Computed values

[PBEsol+D3(BJ)] CsGeSbBr6 (space group P312): average high-frequency dielectric constant = 3.851, n∞ (orientational average) = 1.962, birefringence Δn (ne − no) = -0.326
[SevenNet-0 (machine-learned potential)] Ba₂GaSi (space group Amm2): lowest ω_opt(Γ) (< 0 if imaginary) = 39.94 cm^-1
[r²SCAN+rVV10] BaSiO₃ (001) (P2₁2₁2₁)/InSe (0001) (P6₃/mmc): work of separation = 0.29 J/m2, minimum distance across the interface d_min = 3.18 angstrom, interface dipole = -0.42 eV
[DFT-PBEsol] Sc3GeN (space group P4/mbm), (101) surface, 7.1 Å film: electron work function = 3.0 eV
[r²SCAN+rVV10] 35.3La₂O₃·33.1SiO₂·23ZrO₂·8.6Sc₂O₃ glass (remark: a learned potential made the glass): constant-volume specific heat (harmonic approximation, 500 K) = 0.491 J/g·K, constant-volume specific heat (harmonic approximation, 600 K) = 0.507 J/g·K
[r²SCAN+rVV10] Rb₂MgSiS₄ (space group Fddd): conduction-band effective mass = 0.35 m_e
[DFT (r2SCAN)] Ca3Ni2Zn2P4 (space group P-3m1): Ca 3d PDOS at EF (states/eV/Ca atom) = 0.14, Ni 3d PDOS at EF (states/eV/Ni atom) = 1.02, Zn 3d PDOS at EF (states/eV/Zn atom) = 0.002, P 3p PDOS at EF (states/eV/P atom) = 0.27
[r²SCAN+rVV10] Zr(0001) on ZrO2-ended BaZrO3(001) (cubic perovskite structure) (remark: this method failed a lab check: a work of adhesion's change between two substrates): work of separation = 1.94 J/m2, effective work of adhesion min(W_sep, 2γ_metal) = 1.94 J/m2, contact angle (CA) = 90.4 deg
[hybrid DFT (HSE06)] RhCoP (space group P4/nmm), neutral P-on-Co antisite defect, 24-atom cell: average DOS within approximately ±0.4 eV of the Fermi level = 0.280 states/eV per atom
[DFT-PBEsol] Bi₂InTe₄Cl (space group C2/m) (remark: doubtful): mh* (harmonic average over directions) = 0.270 m_e
[r²SCAN+rVV10] Mg3MoO6 (space group R3): frequency of the lowest-lying optical mode = 207 cm^-1, highest phonon frequency at Γ with the non-analytical term correction = 815 cm^-1, total hyperbolic bandwidth = 284 cm^-1, lowest polar transverse optical phonon frequency ωTO = 207 cm^-1
[optPBE-vdW] AcRuCoO6 (space group P-31c) (remark: doubtful: it includes the strain energy of another functional's geometry): formation energy from the elements = -1.9 eV atom⁻¹